DFT results

orthorhombic Pb3MnBr8 (space group No. 21); r²SCAN+U+rVV10; ΔE_hull: 60 meV per atom; density ρ: 5.19 g cm⁻³; E_form (SOC): -0.976 eV/atom
Y2CuTiS5 (space group Cmc21); r²SCAN; ΔE_hull: 67 meV per atom; cohesive energy E_c: 5.31 eV/atom; density ρ: 4.43 g cm⁻³
RbMgHgBr5 (space group C2/c); r²SCAN+rVV10; ΔE_hull: 48 meV per atom; cohesive energy E_c: 2.67 eV/atom; density ρ: 4.57 g cm⁻³; E_form (SOC): -1.314 eV/atom
tetragonal BaLaCuO4 (space group No. 107); r²SCAN; ΔE_hull: 21 meV per atom; cohesive energy E_c: 5.46 eV/atom; density ρ: 6.82 g cm⁻³
monoclinic bismuth(V) fluoride (space group No. 15); r²SCAN+rVV10; ΔE_hull: 17 meV per atom; cohesive energy E_c: 3.13 eV/atom; density ρ: 5.66 g cm⁻³; E_form (SOC): -1.879 eV/atom [lab value: BiF5 (I4/m): density 5400 kg/m³ (298 K)]
Nb3Sb3O13 (space group Cm); r²SCAN; ΔE_hull: 30 meV per atom; cohesive energy E_c: 5.60 eV/atom; density ρ: 4.79 g cm⁻³; E_form (SOC): -2.228 eV/atom
monoclinic Cs2RbUS4 (space group No. 10); r²SCAN+rVV10; ΔE_hull: 33 meV per atom; cohesive energy E_c: 4.16 eV/atom; density ρ: 4.52 g cm⁻³; E_form (SOC): -1.583 eV/atom
monoclinic BaLaO2I (space group No. 11); r²SCAN+rVV10; ΔE_hull: 39 meV per atom; cohesive energy E_c: 5.80 eV/atom; density ρ: 5.26 g cm⁻³; E_form (SOC): -3.079 eV/atom
triclinic C9H9BrN2O4 (space group No. 2); r²SCAN+rVV10; ΔE_hull: 242 meV per atom; cohesive energy E_c: 4.89 eV/atom; density ρ: 1.87 g cm⁻³
cubic EuInF6 (space group No. 225); r²SCAN; ΔE_hull: 68 meV per atom; cohesive energy E_c: 4.56 eV/atom; density ρ: 3.97 g cm⁻³
rhombohedral Fe3Sb4O6F6 (space group No. 160); r²SCAN+U; ΔE_hull: 7 meV per atom; density ρ: 5.04 g cm⁻³; E_form (SOC): -1.974 eV/atom
monoclinic NaBiCuBr5 (space group No. 15); r²SCAN+rVV10; ΔE_hull: 53 meV per atom; cohesive energy E_c: 2.80 eV/atom; density ρ: 4.69 g cm⁻³; E_form (SOC): -0.854 eV/atom
monoclinic K2LiTl3I6 (space group No. 12); r²SCAN+rVV10; ΔE_hull: 33 meV per atom; cohesive energy E_c: 2.73 eV/atom; density ρ: 5.10 g cm⁻³; E_form (SOC): -1.072 eV/atom
Tl4AgZn3F12 (space group Im-3m); r²SCAN; ΔE_hull: 32 meV per atom; cohesive energy E_c: 3.46 eV/atom; density ρ: 7.62 g cm⁻³; E_form (SOC): -2.110 eV/atom
monoclinic HgCdF5 (space group No. 15); r²SCAN; ΔE_hull: 84 meV per atom; cohesive energy E_c: 2.56 eV/atom; density ρ: 5.76 g cm⁻³; E_form (SOC): -1.717 eV/atom
triclinic InSn2VCl8 (space group No. 2); r²SCAN+U+rVV10; ΔE_hull: 86 meV per atom; density ρ: 3.58 g cm⁻³; E_form (SOC): -1.201 eV/atom
tetragonal Cu2CmO4 (space group No. 88); r²SCAN; ΔE_hull: 0.0 meV per atom; cohesive energy E_c: 5.07 eV/atom; density ρ: 9.09 g cm⁻³; total magnetization: 0.00 μB per formula unit; E_form (SOC): -1.785 eV/atom
triclinic C4H8Br4STe (space group No. 2); r²SCAN+rVV10; ΔE_hull: 19 meV per atom; cohesive energy E_c: 3.63 eV/atom; density ρ: 3.09 g cm⁻³; E_form (SOC): -0.233 eV/atom
monoclinic sodium metathioantimonite (space group No. 12); r²SCAN; ΔE_hull: 27 meV per atom; cohesive energy E_c: 3.16 eV/atom; density ρ: 3.68 g cm⁻³; E_form (SOC): -0.775 eV/atom [lab value: NaSbS2 (β, NaCl type, high-temperature modification, Fm-3m): density 3.54 g/cm³ (directly measured, not X-ray density)]
MnPS4 (space group P-1); r²SCAN+rVV10; ΔE_hull: 11 meV per atom; cohesive energy E_c: 3.77 eV/atom; density ρ: 2.82 g cm⁻³
monoclinic Ba2P7I (space group No. 11); r²SCAN+rVV10; ΔE_hull: 0.0 meV per atom; cohesive energy E_c: 3.95 eV/atom; density ρ: 3.87 g cm⁻³; E_form (SOC): -0.877 eV/atom
Cs3Ac3PuO8 (space group R-3m); r²SCAN; ΔE_hull: 29 meV per atom; cohesive energy E_c: 5.45 eV/atom; density ρ: 6.88 g cm⁻³; E_form (SOC): -2.882 eV/atom
RbCeHgTe3 (space group Cmcm); r²SCAN+rVV10; ΔE_hull: 0.0 meV per atom; cohesive energy E_c: 3.42 eV/atom; density ρ: 6.14 g cm⁻³; E_form (SOC): -1.189 eV/atom
rhombohedral Rb3Tl3CoF8 (space group No. 166); r²SCAN+U; ΔE_hull: 71 meV per atom; density ρ: 5.52 g cm⁻³; E_form (SOC): -2.320 eV/atom